DFT results

At the r²SCAN with spin-orbit coupling in second variation level, monoclinic Cr3PoTe3 [#8] shows an orbital contribution μ_L to the moment of the most magnetic atom in r²SCAN of 0.019 μB.